formula & space group & case & theory & remark & result \\
\hline
KSrCoH6 & F-43m & Ca on K's site, in equilibrium with the phases into which the crystal would decompose & r²SCAN with HSE06 band edges & further charges may be stable & ΔH_f (E_F = E_VBM + E_g/2) -1.58 eV \\
monoclinic Cr1 Mg2 N4 Ta1 & #10 & ε_[100] = -1.5%, uniaxial & DFT-HSE06 & - & largest local magnetic moment (spin contribution) 2.780 Bohr magnetons; strain energy 3.249 meV atom⁻¹; uniaxial stress (+ tensile, − compressive) -6.810 GPa \\
monoclinic C1 Na2 O7 Si1 V1 & #11 & - & r²SCAN+U & - & 300 K effective density of valence-band states N_V 2e+20 cm^-3; VB1–VB2 splitting in the spin channel of the VBM 0.14 eV; absolute energy difference between the majority- and minority-spin VBMs 1.23 eV \\
Ba2ThS4 & Pbam & - & r²SCAN + spin-orbit coupling & - & valence-band spin splitting 0.00 meV; spin-splitting parameter α of the valence band 0.00 eV Å; conduction band spin-splitting energy 0.00 meV; linear spin-splitting coefficient of the conduction band 0.00 eV Å \\
SrNiSn2 & Cmcm & - & DFT-r2SCAN & - & optical dielectric constant (real part, 633 nm) 0.76; imaginary permittivity ε″ at 633 nm 12 \\
orthorhombic Al1 Cu1 S1 Se1 & #24 & - & DFT-r2SCAN & - & distance between the nearest aluminum and sulfur atoms 2.28 Å; distance between the nearest copper and sulfur atoms 2.30 Å; distance between the nearest aluminum and selenium atoms 2.38 Å \\
Na3CuF7 & Cm & - & DFT-r2SCAN & - & conduction-band density-of-states effective mass 16 m_e; effective density of states in the conduction band at room temperature 1.5e+21 cm^-3; energy offset of the next same-spin conduction band 1.86 eV; effective hole mass 44 m_e; valence-band density-of-states effective mass 20 m_e; 300 K effective density of valence-band states N_V 2.2e+21 cm^-3 \\
hexagonal Nb4 O11 Sr1 & #182 & neutral strontium vacancy defect (Vac_Sr), in the strontium-rich limit & DFT-r2SCAN & - & net moment change 0.0 Bohr magnetons \\
CaMnSe2 & P3m1 & - & DFT-r2SCAN & - & maximum local moment m_max 4.23 Bohr magnetons; J_s 0.00 T; lowest energy among non-FM spin configurations, referenced to FM -51 meV per magnetic atom \\
a-Te₀.₃₉As₀.₃₈Sb₀.₂₃ & - & - & r²SCAN+rVV10 & a learned potential made the glass & harmonic specific heat at 100 K 0.183 kJ/(kg K); harmonic specific heat at 150 K 0.208 kJ/(kg K); harmonic specific heat at 200 K 0.219 kJ/(kg K); harmonic specific heat at 250 K 0.224 kJ/(kg K); harmonic specific heat at room temperature 0.227 kJ/(kg K); harmonic specific heat at 400 K 0.230 kJ/(kg K) \\
monoclinic La2 Lu2 S1 Se1 Te2 & #10 & - & HSEsol & - & computed bandgap 0.00 eV \\
Mg4MnO5 & I4/m & temperature: 300 & r²SCAN+U & without scattering by spins & phonon thermal conductivity κ_ph in the direction where it is highest, from the Boltzmann equation with r2SCAN+U at room temperature 19.50 W/(m K); orientation-averaged κ_ph at room temperature with all elements monoisotopic (Boltzmann transport, r2SCAN with a Hubbard U correction) 19.77 W/(m K); r2SCAN+U phonon thermal conductivity in the a direction at room temperature from Boltzmann transport theory 19.50 W/(m K); lattice thermal conductivity along the b axis at room temperature (BTE, r2SCAN+U) 19.50 W/(m K); κ_ph ∥ c (300 K, BTE, r2SCAN with Hubbard U) 18.80 W/(m K) \\
gamma-WO₃ & - & - & DFT-HSE06 & doubtful: this method may have relaxed the cell to another structure than the given one; without LO-TO splitting & highest Γ-point phonon frequency 1113 cm^-1 \\
trigonal Co7 Ni1 Pt2 & #156 & under 20 GPa pressure & DFT-PBEsol & - & length of lattice vector a 2.516 Å; cell parameter along the c axis 19.76 Å; mass density 13.21 g/cm3; average nearest-neighbour interatomic distance 2.386 Å; mean Pt-site bond distance (CN = 12) 2.553 Å \\
c-BN(001) with a Ta₃Sb overlayer & - & - & DFT-r2SCAN & - & interfacial energy 3.43 J m-2 \\
tetragonal Cr1 Fe2 Ru1 & #123 & - & r²SCAN + spin-orbit coupling & - & m_orb(Cr) for M ∥ c -0.018 Bohr magnetons; local orbital moment on Cr for spin quantisation along the a axis -0.017 Bohr magnetons \\